{"formula": "Ga2B5N6P", "sg": "R3m", "xc": "HSE06", "conventional cell volume (hexagonal axes) [Å³]": 343.6, "number of atoms in the cell": 42}
{"formula": "MnMgN2", "sg": "I-4", "xc": "r²SCAN", "unit-cell volume [Å³]": 185.1, "number of formula units Z": 4, "volume per atom [Å³]": 11.57}
{"formula": "ZrHf4S10", "sg": "C2/m", "xc": "rev-vdW-DF2", "cell volume V (30 atoms) [Å³]": 666.1}
{"formula": "Al2InP2As", "sg": "Imm2", "xc": "LDA", "cell volume V [Å³]": 267.4, "number of atoms in the cell": 12}
{"formula": "Zn2SSe", "sg": "P-4m2", "xc": "PET-OMat-S+D3(BJ) (machine-learned potential)", "unit cell volume [Å³]": 84.06, "number of atoms in the cell": 4}
{"formula": "SrSbBr", "sg": "Fdd2", "xc": "AM05", "volume of the unit cell [Å³]": 823.8, "number of atoms in the cell": 24}
{"formula": "MnPbCs2Br6", "sg": "P-3m1", "xc": "PET-OMat-S (machine-learned potential)", "unit cell volume [Å³]": 399.4, "number of atoms in the cell": 10}
{"formula": "Sn6Si3Ge", "sg": "Cm", "xc": "PBEsol", "unit cell volume (20 atoms) [Å³]": 565.4, "volume per atom [Å³]": 28.27}